First-principles data

At the r2SCAN+U level, monoclinic CoO₄Te (space group P2₁/c, #14) shows a distance to the next valence band of its spin of 0.00 eV.

At the r2SCAN+U level, GdV2O4 (space group C2) shows a distance to the next valence band of its spin of 0.00 eV.

According to r2SCAN+U, FePO4 (space group P-1) has a distance to the next valence band of its spin of 0.00 eV.

At the r2SCAN+U level, monoclinic AgFeLaMgO₆ (space group Pc, #7) shows a distance to the next valence band of its spin of 0.00 eV.